DFT results

TaBeSi [P63/mmc, hexagonal]; DFT (LDA); DOS within ~0.2 eV of E_F 0.312 states/eV per atom; Hill shear modulus 130.1 GPa; Hill-averaged Young's modulus 320.7 GPa; C11 372.5 GPa; C12 120.7 GPa; C13 120.3 GPa
BaBC3N3 [R-3c]; DFT (r2SCAN) (remark: without LO-TO splitting); highest phonon wavenumber at q = 0 (without LO–TO splitting) 2168 cm-1